Calculated properties

- CdSe2O5 [C2/c]: r²SCAN frequency ω of the strongest infrared-active mode 524 cm-1, IR intensity of the most intense mode 1551 km/mol, infrared intensity sum 4569 km/mol, highest LO frequency of the IR-active modes 912 cm-1
- CaBi2O4 [C2/m]: r²SCAN+rVV10 and r²SCAN frequency ω of the strongest infrared-active mode 260 cm-1, IR intensity of the most intense mode 2071 km/mol, infrared intensity sum 6031 km/mol, highest LO frequency of the IR-active modes 575 cm-1
- SmRbTe$_2$ [R$\bar{3}$m, #166]: r²SCAN+rVV10 and r²SCAN frequency ω of the strongest infrared-active mode 105 cm-1, IR intensity of the most intense mode 527 km/mol, infrared intensity sum 635 km/mol, highest LO frequency of the IR-active modes 162 cm-1
- Ni$_2$GeF$_8$ [C2/m, #12]: r²SCAN+U and HSE06 frequency ω of the strongest infrared-active mode 581 cm-1, IR intensity of the most intense mode 535 km/mol, infrared intensity sum 2686 km/mol, highest LO frequency of the IR-active modes 697 cm-1